Computed values

Task: estimate the PBEsol on HSE06 bands with spin–orbit coupling result for InRbO2 in R3m, #160.
Answer: isotropically averaged electron mobility μ_e at 300 K 149.8 cm²/Vs, in-plane (basal) electron mobility at 300 K 164.1 cm²/Vs and electron mobility along the c axis at 300 K 121.3 cm²/Vs